Computed values

| formula | space group | theory | result |
|---|---|---|---|
| WNbCo6 | No. 123 | r2SCAN meta-GGA | unit-cell volume 91.80 Å³; number of atoms in the cell 8 |
| HgBi2TiO6 | No. 99 | PBE+D3(BJ) | unit-cell volume (Z = 1) 152.6 Å³ |
| NbAl | No. 12 | DFT (PBE) | unit-cell volume (Z = 4) 137.5 Å³ |
| La3NiGa3Sn2 | No. 189 | r2SCAN meta-GGA | unit-cell volume 221.2 Å³; number of formula units Z 1 |